{"formula": "tetragonal Nb₈N₅", "sg": "P4/mmm", "xc": "DFT (PBEsol)", "unit cell volume (13 atoms) [Å³]": 160.9}
{"formula": "orthorhombic TeMoO₆", "sg": "Pmm2", "xc": "DFT (PBEsol)", "unit cell volume (8 atoms) [Å³]": 109.5}